Calculated properties

CaSiPAs in I212121, orthorhombic; PBEsol; hole mass (harmonic mean over directions) 0.315 m_e
Zr2FePtBi2 in I-42d, tetragonal, temp. 600 K; r2SCAN; frequency below which heat is carried in 100 nm grains (50%) 55 cm-1; frequency below which heat is carried in 100 nm grains (90%) 119 cm-1
Ba2BiSbO6 in R-3, rhombohedral; HSE06; calculated least direct gap 3.98 eV; calculated band gap with spin-orbit coupling 2.58 eV; calculated least direct gap with spin-orbit coupling 3.70 eV
AgPb2Br5 in C2/c, monoclinic; r2SCAN+rVV10; nearest neighbours (Ag–Br) 2.80 Å; nearest neighbours (Pb–Br) 2.96 Å
SnHfSSe3 in P3m1, trigonal; rVV10; elastic constant C33 38.59 GPa; elastic constant C44 9.29 GPa; Poisson's ratio (Hill average) 0.259
KSn2(PO4)3 in R-3c; r2SCAN; field gradient Vzz (P) -0.57 ×10²¹ V/m²; field gradient's asymmetry (P) 0.90
Hf4CN2 in I-4m2, tetragonal; r2SCAN; formation energy -1.4 eV/atom
Y4RhSe3 in Cmmm, orthorhombic; r2SCAN; permittivity at 633 nm (ε1) 6.8; permittivity at 633 nm (ε2) 3.5
Li4Mn3Cl10 in Cm, monoclinic; r2SCAN+U+rVV10; formation energy -1.8 eV/atom
lead sulfide (100)/molybdenum diselenide (0001) heterointerface; r2SCAN+rVV10 with HSE06 band edges; valence offset (film less substrate) 0.90 eV
Sc3MnPd2 in Pmmm, orthorhombic; r2SCAN; nearest neighbours (Sc–Pd) 2.81 Å; nearest neighbours (Sc–Mn) 2.83 Å
Rb2PbS2 in P21/c, monoclinic; r2SCAN+rVV10; mean Bader charge (Rb) 0.79 e; mean Bader charge (Pb) 0.79 e; mean Bader charge (S) -1.19 e